We ran HSE on CdCeN₂ (P3m1) and found that its unit cell volume (4 atoms) is 63.12 Å³.

When In3Ga2AsSb4 (Imm2) is calculated with SevenNet-0 (machine-learned potential), the unit cell volume is 649.4 Å³ and the number of formula units Z is 2.

We ran BEEF-vdW on WNa₂Br₆ (Fm-3m) and found that its unit cell volume is 1126 Å³ and its number of formula units Z is 4.

When Ti₂NiO₅ (C2/c) is calculated with r2SCAN+U, the unit cell volume is 335.0 Å³, the number of formula units Z is 4 and the volume per atom is 10.47 Å³.

When Mg₂Na (Fd-3m) is calculated with r²SCAN, the unit cell volume (Z = 8) is 665.5 Å³.

When Ti5Sb3Se (P63/mcm) is calculated with r²SCAN, the unit cell volume is 331.0 Å³, the number of formula units Z is 2 and the volume per atom is 18.39 Å³.

We ran r²SCAN on FeSi-type cobalt monosilicide and found that its unit cell volume (Z = 4) is 84.24 Å³.

We ran GGA-PBEsol on Ti2TaNbCo2Al10 (I4/mmm) and found that its unit cell volume (32 atoms) is 474.2 Å³ and its volume per atom is 14.82 Å³.

When Ni₉GdAs₅ (P6₃/mmc) is calculated with PBE+U, the unit cell volume (30 atoms) is 432.6 Å³.

We ran HSE on GaSc₂C (R3m) and found that its unit cell volume (hexagonal axes) is 206.8 Å³ and its number of atoms in the cell is 12.

When Cu₄KS₃ (P4/mmm) is calculated with HSE, the unit cell volume (Z = 1) is 141.7 Å³.

We ran rigid-ion Morse (force field) on Ti₂ZrSr₃O₉ (P-3m1) and found that its unit cell volume (15 atoms) is 191.9 Å³.

We ran r²SCAN on Pt₆La₄O₁₉ (P-3m1) and found that its unit cell volume (58 atoms) is 806.8 Å³ and its volume per atom is 13.91 Å³.

We ran GGA-PBEsol on AgAuO2 (Pmmm) and found that its unit cell volume is 59.12 Å³ and its number of atoms in the cell is 4.

When FrLiCm2O4 (Cmcm) is calculated with r²SCAN, the unit cell volume is 536.0 Å³ and the number of atoms in the cell is 32.

When K₂Ni(C₄O₂S₂)₂·2H₂O (P2₁/c) is calculated with r2SCAN+rVV10, the unit cell volume (Z = 2) is 719.5 Å³ and the volume per atom is 14.39 Å³.

We ran r²SCAN on LiPO3 (R3c) and found that its unit cell volume (hexagonal axes, 30 atoms) is 215.1 Å³.

When Ca₃Li₄P₄ (Immm) is calculated with r²SCAN, the unit cell volume (22 atoms) is 391.4 Å³ and the volume per atom is 17.79 Å³.

We ran SCAN+rVV10 on CuSb₂ (Pnnm) and found that its unit cell volume is 134.9 Å³, its number of formula units Z is 2 and its volume per atom is 22.48 Å³.

When MgCN2 (R-3m) is calculated with optB88-vdW, the unit cell volume (hexagonal axes) is 133.5 Å³ and the number of formula units Z is 3.

When inverse perovskite PbSr₃N is calculated with GGA-PBE, the unit cell volume is 147.7 Å³ and the number of atoms in the cell is 5.

When Hf₂TeSe (Imma) is calculated with rVV10, the unit cell volume is 388.3 Å³, the number of atoms in the cell is 16 and the volume per atom is 24.27 Å³.

We ran r²SCAN on NiRu2Ir9 (P4/mmm) and found that its unit cell volume is 166.0 Å³, its number of atoms in the cell is 12 and its volume per atom is 13.83 Å³.

When dinickel germanide (Pmmn) is calculated with AM05, the unit cell volume is 69.54 Å³, the number of formula units Z is 2 and the volume per atom is 11.59 Å³.

When chalcopyrite copper gallium sulfide is calculated with DFT-LDA, the unit cell volume (Z = 4) is 287.7 Å³ and the volume per atom is 17.98 Å³.

When Ga₄NP₂As (P3m1) is calculated with r²SCAN, the unit cell volume (Z = 1) is 148.4 Å³.

When Heusler Ni₂MnSb is calculated with r²SCAN, the unit cell volume is 219.2 Å³ and the number of atoms in the cell is 16.

When Ga₄PN₃ (P-43m) is calculated with GFN1-xTB (tight binding), the unit cell volume (Z = 1) is 121.8 Å³.

When Li₂NaSb (Fm-3m) is calculated with r2SCAN+rVV10, the unit cell volume is 311.8 Å³ and the number of formula units Z is 4.

When Ni₄Pt₃Co (P4/mmm) is calculated with GGA-PBEsol, the unit cell volume (Z = 1) is 98.38 Å³ and the volume per atom is 12.30 Å³.

We ran Stillinger-Weber (force field) on Hg₄SSeTe₂ (R3m) and found that its unit cell volume (hexagonal axes, 24 atoms) is 718.2 Å³ and its volume per atom is 29.92 Å³.

When CrBaSi₂O₆ (P4/mmm) is calculated with r2SCAN+U, the unit cell volume is 290.2 Å³ and the number of formula units Z is 2.